Simulation summary

According to DFT-r2SCAN, the Ca-In compound Ca3In2 (C2/c, monoclinic) has a plasma frequency of 2.61 eV, a rms Fermi velocity of 3.69 ×10⁵ m/s, a resistivity times mean free path of 29.5 ×10⁻¹⁶ Ω m², a lowest plasma frequency of 2.33 eV, a highest plasma frequency of 2.90 eV and a resistivity times mean free path along best axis of 26.2 ×10⁻¹⁶ Ω m². At the r²SCAN+rVV10 level, La4SiAs2 (I-42d, tetragonal) shows a plasma frequency of 2.04 eV, a rms Fermi velocity of 2.07 ×10⁵ m/s and a resistivity times mean free path of 26.6 ×10⁻¹⁶ Ω m². According to DFT-r2SCAN, Pd5Pt3 (I-4m2) has a plasma frequency of 6.07 eV, a rms Fermi velocity of 3.75 ×10⁵ m/s, a resistivity times mean free path of 6.40 ×10⁻¹⁶ Ω m², a lowest plasma frequency of 5.95 eV, a highest plasma frequency of 6.13 eV and a resistivity times mean free path along best axis of 6.10 ×10⁻¹⁶ Ω m². According to DFT-r2SCAN, the zirconium vanadium boride ZrVB4 (P6/mmm, hexagonal) has a plasma frequency of 5.85 eV, a rms Fermi velocity of 6.25 ×10⁵ m/s, a resistivity times mean free path of 9.19 ×10⁻¹⁶ Ω m², a lowest plasma frequency of 5.01 eV, a highest plasma frequency of 6.22 eV and a resistivity times mean free path along best axis of 8.23 ×10⁻¹⁶ Ω m². At the DFT-r2SCAN level, the Mo-Ga-Al compound MoGaAl (P-1, triclinic) shows a plasma frequency of 1.61 eV, a rms Fermi velocity of 2.71 ×10⁵ m/s, a resistivity times mean free path of 54.9 ×10⁻¹⁶ Ω m², a lowest plasma frequency of 1.41 eV, a highest plasma frequency of 1.85 eV and a resistivity times mean free path along best axis of 44.0 ×10⁻¹⁶ Ω m². At the DFT-r2SCAN level, YTi2Pt2 (I4/mmm) shows a plasma frequency of 3.83 eV, a rms Fermi velocity of 3.85 ×10⁵ m/s, a resistivity times mean free path of 13.7 ×10⁻¹⁶ Ω m², a lowest plasma frequency of 3.81 eV, a highest plasma frequency of 3.85 eV and a resistivity times mean free path along best axis of 13.1 ×10⁻¹⁶ Ω m². At the r²SCAN+rVV10 level, Pt5Bi8I3 (C2/m) shows a plasma frequency of 2.21 eV, a rms Fermi velocity of 4.70 ×10⁵ m/s, a resistivity times mean free path of 50.1 ×10⁻¹⁶ Ω m², a lowest plasma frequency of 1.21 eV, a highest plasma frequency of 3.22 eV and a resistivity times mean free path along best axis of 25.5 ×10⁻¹⁶ Ω m². At the DFT-r2SCAN level, the La-Pd-Au compound La2PdAu3 (Pmm2, orthorhombic) shows a plasma frequency of 4.32 eV, a rms Fermi velocity of 5.21 ×10⁵ m/s, a resistivity times mean free path of 14.7 ×10⁻¹⁶ Ω m², a lowest plasma frequency of 3.76 eV, a highest plasma frequency of 4.77 eV and a resistivity times mean free path along best axis of 12.4 ×10⁻¹⁶ Ω m². According to DFT-r2SCAN, the Y-Sc-Ga compound YSc2Ga2 (P4/mbm, tetragonal) has a plasma frequency of 2.76 eV, a rms Fermi velocity of 3.96 ×10⁵ m/s, a resistivity times mean free path of 28.0 ×10⁻¹⁶ Ω m², a lowest plasma frequency of 1.86 eV, a highest plasma frequency of 3.99 eV and a resistivity times mean free path along best axis of 15.2 ×10⁻¹⁶ Ω m². At the DFT-r2SCAN level, the Ag-Au compound Ag3Au5 (Pmm2, orthorhombic) shows a plasma frequency of 7.81 eV, a rms Fermi velocity of 12.5 ×10⁵ m/s, a resistivity times mean free path of 10.5 ×10⁻¹⁶ Ω m², a lowest plasma frequency of 7.41 eV, a highest plasma frequency of 8.34 eV and a resistivity times mean free path along best axis of 9.45 ×10⁻¹⁶ Ω m². At the DFT-r2SCAN level, the W-Rh-Zn compound W4Rh5Zn (P4/mmm, tetragonal) shows a plasma frequency of 6.28 eV, a rms Fermi velocity of 6.89 ×10⁵ m/s, a resistivity times mean free path of 8.90 ×10⁻¹⁶ Ω m², a lowest plasma frequency of 4.93 eV, a highest plasma frequency of 6.85 eV and a resistivity times mean free path along best axis of 7.42 ×10⁻¹⁶ Ω m². At the DFT-r2SCAN level, SrGe2 (P63mc) shows a plasma frequency of 1.32 eV, a rms Fermi velocity of 4.36 ×10⁵ m/s, a resistivity times mean free path of 146 ×10⁻¹⁶ Ω m², a lowest plasma frequency of 1.10 eV, a highest plasma frequency of 1.41 eV and a resistivity times mean free path along best axis of 128 ×10⁻¹⁶ Ω m². At the DFT-r2SCAN level, Ba3Pt2Au (Cmmm) shows a plasma frequency of 3.88 eV, a rms Fermi velocity of 7.04 ×10⁵ m/s, a resistivity times mean free path of 23.5 ×10⁻¹⁶ Ω m², a lowest plasma frequency of 3.49 eV, a highest plasma frequency of 4.10 eV and a resistivity times mean free path along best axis of 20.8 ×10⁻¹⁶ Ω m². At the DFT-r2SCAN level, the Sr-Mg-Pt-Zn compound SrMgPt2Zn (I-4m2, tetragonal) shows a plasma frequency of 4.85 eV, a rms Fermi velocity of 7.33 ×10⁵ m/s, a resistivity times mean free path of 16.2 ×10⁻¹⁶ Ω m², a lowest plasma frequency of 4.38 eV, a highest plasma frequency of 5.66 eV and a resistivity times mean free path along best axis of 12.1 ×10⁻¹⁶ Ω m². According to DFT-r2SCAN, the V-Rh-Pt compound V4Rh3Pt2 (C2/m, monoclinic) has a plasma frequency of 2.51 eV, a rms Fermi velocity of 2.10 ×10⁵ m/s, a resistivity times mean free path of 18.2 ×10⁻¹⁶ Ω m², a lowest plasma frequency of 2.11 eV, a highest plasma frequency of 2.75 eV and a resistivity times mean free path along best axis of 15.9 ×10⁻¹⁶ Ω m². At the DFT-r2SCAN level, the W-Fe compound WFe5 (F-43m, cubic) shows a plasma frequency of 3.36 eV, a rms Fermi velocity of 2.39 ×10⁵ m/s, a resistivity times mean free path of 11.8 ×10⁻¹⁶ Ω m² and a spin polarisation of current of 14 %.